Simulation summary

r2SCAN+rVV10 with HSE06 band edges run on film of cubic AuZn(111) on rhombohedral zirconium dichloride (0001) (remark: this method failed a lab check: a barrier's change between two metals on one substrate) finished: electron injection barrier = 1.08 eV, hole injection barrier = 0.29 eV
r2SCAN+rVV10 with HSE06 band edges run on Pm-3m ScRh3(110) on P-4m2 AlInP2(100) [zincblende (110)] (remark: this method failed a lab check: a barrier's change between two metals on one substrate) finished: electron injection barrier = 1.36 eV, hole injection barrier = 0.827 eV
r2SCAN+rVV10 with HSE06 band edges run on film of Fe2P-type palladium silicide (11-21) on trigonal germanium dioxide (10-10) (remark: this method failed a lab check: a barrier's change between two metals on one substrate) finished: electron injection barrier = 1.42 eV, hole injection barrier = 4.01 eV
r2SCAN with HSE06 band edges run on interface between aluminum and gallium nitride (0001) (remark: this method failed its lab check) finished: electron injection barrier = 0.12 eV, hole injection barrier = 3.04 eV [measured: Al on GaN: Schottky barrier for electrons = 0.8 eV (chemically cleaned, air-exposed surface, SXPS), Schottky barrier for holes = 2.5 eV (chemically cleaned, air-exposed surface, SXPS)]
r2SCAN with HSE06 band edges run on interface between Y2In and silicon(001) (remark: this method failed its lab check) finished: electron injection barrier = 0.08 eV, hole injection barrier = 1.04 eV
r2SCAN+rVV10 with HSE06 band edges run on film of α-Ta(110) on cubic indium arsenide (110) (remark: this method failed a lab check: a barrier's change between two metals on one substrate) finished: electron injection barrier = -0.314 eV, hole injection barrier = 0.605 eV
r2SCAN with hybrid band edges run on a-ScTaO4 on 4H-SiC (remark: a learned potential made the glass; this method failed a lab check: barrier for electrons) finished: conduction band offset (CBO, ScTaO4 relative to 4H-SiC) = 0.442 eV
r2SCAN+rVV10 with HSE06 band edges run on La(001) on Sr-ended SrHfO3(010) (orthorhombic perovskite structure) finished: electron injection barrier = 0.92 eV
r2SCAN with hybrid band edges run on a-Hf0.8Al0.2O1.9 on single-layer molybdenum diselenide (remark: a learned potential made the glass; this method failed its lab check) finished: conduction band offset (CBO, Hf0.8Al0.2O1.9 relative to MoSe2) = 1.876 eV, valence band offset (VBO, barrier for holes) = 2.715 eV
r2SCAN with hybrid band edges run on amorphous Sc2Si2O7 on 4H-SiC (remark: a learned potential made the glass; this method failed a lab check: barrier for electrons) finished: conduction band offset (CBO, Sc2Si2O7 relative to 4H-SiC) = 1.476 eV
r2SCAN+rVV10 with HSE06 band edges run on cadmium(0001)/beryllium aluminate (100) (olivine type) finished: electron injection barrier = 4.35 eV
r2SCAN+rVV10 with HSE06 band edges run on Td-MoTe2/single-layer indium monoselenide junction (remark: this method failed a lab check: a barrier's change between two contacts, against spectra) finished: electron injection barrier = 0.778 eV, hole injection barrier = 1.63 eV